Computed values

tellurium dioxide (P2_1/c, no. 14), temperature: 300, bands: hse06, carriers: holes, doping: 19 by strained cells' levels (r2SCAN, without spin-orbit coupling) → hole deformation potential Ξ_h 1.4 eV